DFT results

Task: estimate the vdW-DF3-opt2 result for B1 Br1 O3 Sr2 in #150.
Answer: unit cell volume 153.8 Å³ and number of atoms in the cell 7